With r2SCAN, we obtain for Mn₂Th₃N₆ (I4/mmm, No. 139) a unit cell volume (22 atoms) of 309.3 Å³. With PBE, we obtain for Ta₂Mo₄CN₅ (P3m1, No. 156) a unit cell volume (12 atoms) of 125.5 Å³. With PET-OMat-S (machine-learned potential), we obtain for Al₆BP₇ (R3m, No. 160) a unit cell volume (hexagonal axes) of 823.6 Å³ and a number of atoms in the cell of 42. With MS1, we obtain for LaNbS₄ (C2/c, No. 15) a unit cell volume of 571.3 Å³ and a number of atoms in the cell of 24. Calculations on DyZn (Pm3̄m, No. 221) with r2SCAN yield a unit cell volume of 44.60 Å³, a number of atoms in the cell of 2 and a volume per atom of 22.30 Å³. With r²SCANh, we obtain for BaCa₇Ge₁₆O₄₀ (Cm, No. 8) a unit cell volume of 1403 Å³ and a number of formula units Z of 2. Calculations on PtNiCu₂ (C2/m, No. 12) with PBEsol yield a unit cell volume of 96.90 Å³ and a number of formula units Z of 2. With r²SCAN+rVV10, we obtain for BePO₃F (P222₁, No. 17) a unit cell volume (12 atoms) of 142.1 Å³ and a volume per atom of 11.84 Å³. Calculations on stannite-type CZGeS with r2SCAN yield a unit cell volume (Z = 2) of 296.3 Å³. With PBEsol, we obtain for BeTe (beryllium telluride) (F4̄3m, No. 216) a unit cell volume of 176.1 Å³ and a number of atoms in the cell of 8. With BLYP, we obtain for NaLa2Se3 (P-3m1) a unit cell volume of 183.6 Å³ and a number of formula units Z of 1. Calculations on Cs₂CrCl₆ (Fm3̄m, No. 225) with r²SCAN+rVV10 yield a unit cell volume (36 atoms) of 1027 Å³.